Computed values

At the r²SCAN+U+rVV10 shifted to the HSE06 gap level, Rb3Mn2I2Br5 (space group I4/mmm) shows a direct-transition absorption onset at α = 1 × 10⁴ cm⁻¹ of 4.42 eV, a computed absorption edge offset above Eg of 0.31 eV, a direct-transition absorption onset at α = 10 × 10⁴ cm⁻¹ of 4.79 eV, a direct absorption coefficient at 589 nm of 0.00 per μm and an ideal solar cell efficiency for a 0.5 μm thick absorber with direct absorption only of 0.0 %.

According to r²SCAN+rVV10 with HSE06 band edges, monolayer GeSe/As(0001) (remark: this method failed a lab check: a barrier's change between two contacts, against spectra) has an electron Schottky barrier of 1.182 eV and a hole Schottky barrier of 0.688 eV.

According to PET-OMAD-S (machine-learned potential), the mercury cadmium telluride HgCd2Te3 (space group Cm) (constrained to the HgZn2Te3 lattice) (remark: doubtful: this method may have relaxed the cell to another structure than the given one) has a GH of 10.69 GPa and a polycrystalline Young's modulus (Hill) of 29.42 GPa.

According to HSE06+BSE, cristobalite-type AlPO4 (space group I-4) ((001) in-plane biaxial strain of -1%) has a binding energy E_bind of the lowest momentum-direct exciton of 1.539 eV and a refractive index n at 589 nm with electron-hole interaction of 1.552. In experiments on unstrained AlPO4 (berlinite, P3121), the refractive index is 1.524 (mean of ordinary and extraordinary indices, wavelength not clearly stated).

At the r2SCAN meta-GGA level, the palladium scandium oxide Pd2ScO4 (space group I41/a) shows an EFG Vzz (Sc) of 3.27 ×10²¹ V/m², an asymmetry parameter of the electric field gradient at Sc of 0.00, an unsigned quadrupole coupling constant (QCC) of Sc of 17.4 MHz, a highest Sc NQR frequency of 3.73 MHz, an EFG Vzz (O) of -9.17 ×10²¹ V/m² and an asymmetry parameter of the electric field gradient at O of 0.41.

According to r2SCAN meta-GGA, FePd4PtP (space group P4/mmm) has a maximum local spin magnetic moment μ_spin within a sphere of 3.62 μB.

At the r²SCAN+SOC level, holes in Li2CdGeO4 (space group Pmn21) shows a thermoelectric power at room temperature and a carrier density of 1e+18 cm⁻³ of 740 μV K⁻¹, a thermoelectric power at room temperature and a carrier density of 1e+19 cm⁻³ of 542 μV K⁻¹, a thermoelectric power at room temperature and a carrier density of 1e+20 cm⁻³ of 346 μV K⁻¹ and a thermoelectric power at room temperature and a carrier density of 1e+21 cm⁻³ of 169 μV K⁻¹.

According to the Bethe-Salpeter equation (on r²SCAN's bands), RbPO3 (space group Pnma) has a BSE binding energy of the lowest singlet exciton of 1.334 eV, a ΔEST of 248.3 meV, a lowest bright exciton oscillator strength for optimally polarised light of 0.7 per nm³, a total oscillator strength density of the lowest-lying bright exciton of 0.24 per nm³, an energy of the first non-dark singlet exciton relative to the lowest singlet of 0.000 meV and a first bright exciton energy above S1 of 0.000 meV.